When BaNi2Sb2 in P21/m, No. 11 is calculated with DFT-r2SCAN, the Ba 5d partial density of states at the Fermi level per eV per Ba atom is 0.45, the Ni 3d partial density of states at the Fermi level per eV per Ni atom is 0.80, the Sb 5s partial density of states at the Fermi level per eV per Sb atom is 0.054 and the Sb 5p partial density of states at the Fermi level per eV per Sb atom is 0.45.
When Mg2Ir12Si7 in P-6 is calculated with DFT-r2SCAN, the mean Bader effective charge QB of Mg is 1.69 e, the mean Bader effective charge QB of Ir is -1.19 e and the mean Bader effective charge QB of Si is 1.56 e.
When FePdAu in Cmcm, No. 63 is calculated with DFT-r2SCAN, the density of states at the Fermi energy is 0.69 per eV per atom.
We ran r2SCAN+rVV10 on the ThCu5Sn (111) surface in Pnma, No. 62 and found that its E_surf is 1.8 J m⁻².
When the W5Mo (110) surface in P4/mmm, No. 123 (4.5 Å film) is calculated with r2SCAN+SOC (remark: doubtful), the density of states within about 0.2 eV of the Fermi energy is 0.848 states/eV per atom.
When RuI2Cl in Amm2, No. 38 is calculated with r2SCAN+rVV10, the density of states at the Fermi energy is 0.11 per eV per atom.
When a neutral W vacancy in WMoS3Se in Imm2 (24-atom cell) is calculated with r2SCAN+D3(BJ), the average outward movement of the atoms coordinating the defect site is 0.008 Å and the maximum host-atom displacement is 0.452 Å.
We ran r2SCAN+rVV10 on glassy Si0.61Ba0.26La0.13O1.37N0.2 (remark: a learned potential made the glass) and found that its Cahill-Pohl lower limit to the thermal conductivity at 300 K is 0.80 W/m-K, its Cahill-Pohl lower limit to the thermal conductivity at high T is 0.88 W/m-K, its P-wave velocity VP is 4.67 km/s and its transverse sound speed cT is 2.53 km/s.
We ran HSE06 with spin-orbit coupling where it matters, at 300 K on ZnIn2SnP4 in I-42m, No. 121 and found that its HSE06 electron DOS mass is 0.10 m_e.
When Ni15Ge4Si in P4/mmm is calculated with DFT-r2SCAN, the magnetic moment is 0.0 μB per atom.
When TaW3Mo4 in Pmmm is calculated with AM05, the density of states within about 0.2 eV of the Fermi energy is 0.525 states/eV per atom.
When PtRu8 in I4/mmm, No. 139 is calculated with r2SCAN+SOC, the average volume per atom is 14 Å³/atom.